* rhombohedral strontium monosilicide (space group R3̄m, No. 166): DFT (PBEsol) (remark: doubtful) Drude plasma frequency for light polarized along c 1.734 eV